Calculated properties

| Compound | Space group | Case | Theory | ΔHf (EF = E_VBM + Eg/2) [eV] |
|---|---|---|---|---|
| Rb2AgNbS4 | Fddd | W_Nb, in the growth environment that most promotes this defect | r2SCAN+rVV10 with HSE06 band edges | 0.82 |